Calculations on MnCu₃ (Pm3̄m) with phonons alone in PBEsol, with the spins held in order, at 300 K yield a mean free path of conduction electrons at 300 K limited by lattice vibrations alone of 7.4 nm and an intrinsic (phonon-limited) resistivity ρ at 300 K of 15.15 μΩ cm. With phonons alone in PBEsol, with the spins held in order, at 300 K, we obtain for Heusler Co₂TiGe a mean free path of conduction electrons at 300 K limited by lattice vibrations alone of 6.31 nm and an intrinsic (phonon-limited) resistivity ρ at 300 K of 42.03 μΩ cm.